First-principles data

We ran DFT (LDA) on Po3TeCl4 (space group Cm) (remark: doubtful: it relaxed to a cell whose proportions differ from the given one's by over 8%) and found that its volume of the conventional unit cell (Z = 2) is 443.3 Å³ and its volume per atom is 27.70 Å³.